At the DFT-PBEsol level, monoclinic bismuth orthotantalate (P2/c) shows a unit cell volume of 158.2 Å³ and a number of atoms in the cell of 12.
At the DFT-HSE06 level, orthorhombic MgHg₂Zn₃Te₆ (Pmm2) shows a conventional cell volume (12 atoms) of 381.9 Å³ and a volume per atom of 31.82 Å³.
According to SCAN+rVV10, rhombohedral Sn₃SeS₅ (R3) has a volume of the unit cell (hexagonal axes) of 639.5 Å³ and a number of atoms in the cell of 27.
At the DFT-r2SCAN level, orthorhombic RuIr₃ (Pmmm) shows a unit cell volume (Z = 1) of 56.08 Å³ and a volume per atom of 14.02 Å³.
According to DFT-r2SCAN, monoclinic CaAgGa₄ (C2/m) has a unit cell volume (24 atoms) of 473.3 Å³ and a volume per atom of 19.72 Å³.
At the WC level, tetragonal Cs₂Li₂SSe (P4mm) shows a cell volume of 160.3 Å³, a number of formula units Z of 1 and a volume per atom of 26.72 Å³.
At the DFT-PBEsol level, Mg4PdTl (I422) shows a unit cell volume (12 atoms) of 251.4 Å³ and a volume per atom of 20.95 Å³.
At the PBE+D3(BJ) level, cubic sodium iodide (Fm3̄m) shows a conventional cell volume of 258.0 Å³ and a number of atoms in the cell of 8.
According to DFT-r2SCAN, triclinic InWMoO₄ (P1) has a conventional cell volume of 321.7 Å³ and a number of atoms in the cell of 21.
According to DFT (LDA), tetragonal GaAl₂N₃ (I4̄m2) has a volume of the conventional unit cell of 128.3 Å³ and a number of atoms in the cell of 12.
According to vdW-DF3-opt2, LuSeS2 (Cmcm) has a unit cell volume (16 atoms) of 317.4 Å³.
According to r2SCANh, Sb5O7I (P21/c) has a cell volume of 1039 Å³, a number of formula units Z of 4 and a volume per atom of 19.98 Å³.
At the DFT-r2SCAN level, monoclinic ScPd₃Pt (C2/m) shows a unit-cell volume (Z = 4) of 315.8 Å³.
At the DFT-PBEsol level, monoclinic SnGe₂SiS₈ (P2) shows a volume of the conventional unit cell of 288.8 Å³ and a number of formula units Z of 1.
At the DFT-PBE level, cubic aluminium phosphide shows a unit cell volume of 168.7 Å³ and a number of formula units Z of 4.
According to SCAN, cubic uranium trisilicide (Pm3̄m) has a unit cell volume (Z = 1) of 62.84 Å³.
According to MACE-MPA-0 (machine-learned potential), orthorhombic YNiC₂ (Amm2) has a cell volume of 99.21 Å³ and a number of formula units Z of 2.
According to r2SCAN+rVV10, rhombohedral HgNiBr₄ (R3̄m) has a volume of the unit cell (hexagonal axes, 18 atoms) of 470.0 Å³.
According to DFT-r2SCAN, LaMnSbO6 (P312) has a unit cell volume (9 atoms) of 118.8 Å³.
At the SevenNet-0 (machine-learned potential) level, tetragonal Lu₃ScNi₂Ga₂ (I4mm) shows a cell volume V (Z = 2) of 304.2 Å³.
At the HSEsol level, monoclinic NiSn₇Ge₁₆O₄₈ (C2) shows a unit-cell volume of 1846 Å³ and a number of formula units Z of 2.
According to DFT-r2SCAN, tetragonal Mg₁₄CdZnO₁₆ (P4/mmm) has a volume of the unit cell of 307.8 Å³ and a number of formula units Z of 1.
At the rev-vdW-DF2 level, trigonal IrTeI (P3m1) shows a unit cell volume of 82.44 Å³ and a number of atoms in the cell of 3.
At the AM05 level, L21 Ni₂TiGa shows a cell volume of 195.8 Å³, a number of atoms in the cell of 16 and a volume per atom of 12.24 Å³.